Simulation summary

We ran PET-MAD-S 1.6 (machine-learned potential) on CdZn4S5 (space group R3m) and found that its volume of the conventional unit cell (hexagonal axes, 30 atoms) is 619.8 Å³.
We ran r2SCAN+rVV10 on TlBr3 (space group R-3m) and found that its volume of the conventional unit cell (hexagonal axes, 12 atoms) is 368.4 Å³ and its volume per atom is 30.70 Å³.
We ran HSE06 on MgBeMn2Ga4Mo3O16 (space group P3m1) and found that its volume of the conventional unit cell (27 atoms) is 285.7 Å³.
We ran TPSS on TaW2Mo5 (space group P4/mmm) and found that its volume of the conventional unit cell is 254.2 Å³, its number of atoms in the cell is 16 and its volume per atom is 15.89 Å³.